orthorhombic LaSn<sub>2</sub>Te<sub>4</sub> in Cmcm, #63 by r2SCAN+rVV10 -> cell volume V (28 atoms) 929.0 Å³
trigonal Mo<sub>32</sub>SeS<sub>63</sub> in P3m1, #156 by r2SCAN+rVV10 -> cell volume V 1740 Å³, number of atoms in the cell 96
NaLiY2F8 in Cmcm by r2SCAN -> cell volume V 606.7 Å³, number of formula units Z 4
NbWSSe3 in P3m1 by GFN1-xTB (tight binding) -> cell volume V (Z = 1) 106.9 Å³